Computed values

r2SCAN meta-GGA predicts that PtCu2Zn4 (space group I4/mmm) has a D(EF) of 0.25 per eV per atom.

r2SCAN meta-GGA gives monoclinic Ca₂NiAs₂ (space group C2/m) a D(EF) of 0.43 per eV per atom.

r2SCAN meta-GGA predicts that tetragonal CaZr₄Ru₅ (space group P4/mmm) has a D(EF) of 0.33 per eV per atom.

r²SCAN+U gives cubic Bi₂Fe₂O₇ (space group Fd3̄m) a D(EF) of 0.34 per eV per atom.

r2SCAN meta-GGA gives Ba8Si6Bi (space group Pbcn) a D(EF) of 0.093 per eV per atom.

r²SCAN+rVV10 predicts that rhombohedral K₂AgEuCl₆ (space group R3̄m) has a D(EF) of 0.34 per eV per atom.

r²SCAN+rVV10 gives cubic Cs₄RbCa₃Br₁₂ (space group Im3̄m) a D(EF) of 0.77 per eV per atom.

r2SCAN meta-GGA gives trigonal Sc₂HfIr₂ (space group P3̄m1) a D(EF) of 0.52 per eV per atom.

r2SCAN meta-GGA predicts that orthorhombic MnNi₂P (space group Pnma) has a D(EF) of 0.35 per eV per atom.

r²SCAN+rVV10 gives monoclinic La₄SiBiSe₂ (space group P2/m) a D(EF) of 0.30 per eV per atom.

r2SCAN meta-GGA predicts that tetragonal NbVW₆ (space group P4/mmm) has a D(EF) of 0.39 per eV per atom.

r2SCAN meta-GGA predicts that Sc2RuAg2 (space group I4/mmm) has a D(EF) of 0.49 per eV per atom.

r²SCAN+rVV10 predicts that Ba2Sb2Te (space group I4/mmm) has a D(EF) of 0.17 per eV per atom.

r2SCAN meta-GGA gives orthorhombic TiSn₂ (space group Fddd) a D(EF) of 0.67 per eV per atom.

r2SCAN meta-GGA predicts that Sc3Co2In3 (space group P-62m) has a D(EF) of 0.56 per eV per atom.

r2SCAN meta-GGA gives BaCaGa4 (space group Immm) a D(EF) of 0.42 per eV per atom.